First-principles data

Zr2ZnAs (zirconium zinc arsenide) in Amm2, no. 38 / DFT-r2SCAN / mean atomic volume 18.6 Å3/atom
InS (indium sulfide) in R-3m, no. 166 / r²SCAN with spin–orbit coupling / Sa (undoped, 600 K) -864 uV/K / Sa (undoped, 900 K) -578 uV/K / Seebeck tensor component Scc at 900 K without doping 24 uV/K
Y2(CN2)3 in C2/m, no. 12 / DFT-HSE06 / calculated smallest direct gap 3.78 eV
C16H12N2O5Zn in P21, no. 4 / r²SCAN+rVV10 / average N Bader charge -1.34 e / average H Bader charge 0.19 e / average Zn Bader charge 1.37 e / average C Bader charge 0.33 e / average O Bader charge -1.26 e
Sc4In3AlN8 (scandium indium aluminum nitride) in Pmm2, no. 25, P_N (site 3 of 6), 1/16 substitution / r²SCAN+D3(BJ)-ATM / ΔE_sub 3.34 eV
Fe15O16 in P1, (001) surface / DFT-r2SCAN (remark: may be polar) / specific surface energy 0.82 J/m2
WOI4 in I4/m / vdW-DF-cx / lowest zone-center optical phonon frequency (negative if imaginary) 59.82 1/cm
Nb2RuB2 (niobium ruthenium boride) in P4/mnc, no. 128 / DFT-r2SCAN (remark: without LO-TO splitting) / highest phonon wavenumber at q = 0 (without LO–TO splitting) 620 1/cm
KAg2YBr6 (potassium silver yttrium bromide) in R3, no. 146 / r²SCAN+rVV10 / band center ε_4p − E_VBM of occupied Br states -2.50 eV
KNa2AgO2 (potassium sodium silver oxide) in Pnnm, no. 58 / DFT-r2SCAN / effective electron mass in the b direction 0.86 m0 / electron effective mass along the c axis 1.1 m0 / effective mass of electrons along the crystallographic a axis 1.2 m0
Ti4Ge3Si in P21/m, (100) surface / DFT-r2SCAN / work function φ 4.03 eV
CaAg2Sn intermetallic in Pmmn, no. 59 / DFT-r2SCAN / Vzz(Ca) -0.71 ×10²¹ V/m² / EFG asymmetry (Ca) 0.97 / magnitude of CQ(Ca) 0.701 MHz / highest Ca NQR frequency 0.135 MHz / Vzz(Ag) 10.7 ×10²¹ V/m² / EFG asymmetry (Ag) 0.16
MgCo8 intermetallic in I4/mmm, no. 139 / DFT-r2SCAN / Vzz(Mg) -0.14 ×10²¹ V/m² / EFG asymmetry (Mg) 0.00 / magnitude of CQ(Mg) 0.680 MHz / highest Mg NQR frequency 0.204 MHz
TlAgS (thallium silver sulfide) in Pnma, no. 62, electron carriers / HSE06 with spin–orbit coupling / peak thermoelectric power factor per relaxation time at 600 K 25 ×10¹⁰ W/(m K² s) / peak thermoelectric power factor per relaxation time at 900 K 43 ×10¹⁰ W/(m K² s)
ScHBrI in P3m1 / r²SCAN+D3(BJ) / mean atomic volume 21.5 Å3/atom
NaPbB5O9 in P21/c, no. 14, Na_Pb, in the growth limit that most favours this defect / r²SCAN with HSE06 band edges (remark: further charges may be stable) / defect formation energy E^f for a mid-gap Fermi level 0.06 eV
TaCu intermetallic in Pnma, no. 62, in the unit cell of TaIr / r²SCAN+SOC (remark: doubtful: it relaxed to a cell whose proportions differ from the given one's by over 8%) / calculated electronic band gap 0.00 eV
Ca5Ge2Sb2 in Cmce, no. 64 / r²SCAN+rVV10 / calculated band gap including spin-orbit coupling 0.00 eV
RbK6O2 (rubidium potassium oxide) in Ibam, no. 72 / r²SCAN+rVV10 / Vzz(Rb) 0.69 ×10²¹ V/m² / EFG asymmetry (Rb) 0.43 / magnitude of CQ(Rb) 2.24 MHz / highest Rb NQR frequency 1.15 MHz / Vzz(O) -3.42 ×10²¹ V/m² / EFG asymmetry (O) 0.17
Sr2Ca2P2O in I4/mmm / diffusion Monte Carlo on cohesion (with LDA's fixed nodes) / DMC cohesive energy 4.25 eV per atom
ZnO in F-43m / r²SCAN+D3(BJ) / calculated largest spacing between adjacent energy levels near the Fermi level 1.143 eV / calculated ε(lowest unoccupied) − ε(highest occupied) 1.143 eV; vs observed: band gap = 3.27 eV (zinc blende)
Sr2Au3Al4Sn intermetallic in P-4m2, no. 115 / DFT-r2SCAN / N(EF) including spin-orbit coupling 0.38 per eV per atom
cubic Mo3Ge (100)/cubic Sr3SnO (110), lattice match 3 / r²SCAN+rVV10 / W_sep 1.45 J/m2 / shortest nearest-neighbor distance across the interface 2.92 Å / contact potential Vc 2.27 eV
BaBiAs (barium bismuth arsenide) in C2/m, no. 12 / r²SCAN+rVV10 / imaginary dielectric function ε2 (interband only) at 0.5 eV 38 / imaginary dielectric function ε2 (interband only) at 0.75 eV 28 / imaginary dielectric function ε2 (interband only) at 1 eV 21 / imaginary dielectric function ε2 (interband only) at 1.25 eV 15 / imaginary dielectric function ε2 (interband only) at 1.5 eV 16 / imaginary dielectric function ε2 (interband only) at 2 eV 11